Computed values

When ScInN2 in I41/amd, tetragonal is calculated with DFT-PBEsol, the conventional cell volume is 190.8 Å³, the number of formula units Z is 4 and the volume per atom is 11.92 Å³.

We ran DFT (r2SCAN) on Y6O8(O2) in C2/m, monoclinic and found that its conventional cell volume (128 atoms) is 1715 Å³.

When TaSi2C2Sn in P3m1 is calculated with rVV10, the conventional cell volume is 88.28 Å³ and the number of atoms in the cell is 6.

We ran DFT (r2SCAN) on Sc2Hf4C3S3 in C2/c, monoclinic and found that its conventional cell volume is 718.6 Å³ and its number of atoms in the cell is 48.

We ran DFT-PBEsol on SbAlN2 in Pmc21, orthorhombic and found that its conventional cell volume (Z = 2) is 128.5 Å³ and its volume per atom is 16.06 Å³.

We ran DFT (r2SCAN) on YCo3Cu2 in P6/mmm, hexagonal and found that its conventional cell volume is 84.48 Å³ and its number of atoms in the cell is 6.

We ran B3LYP on beta-lead fluoride and found that its conventional cell volume is 216.4 Å³ and its number of formula units Z is 4.

We ran r2SCAN+rVV10 on cubic zirconia and found that its conventional cell volume is 131.0 Å³ and its number of atoms in the cell is 12.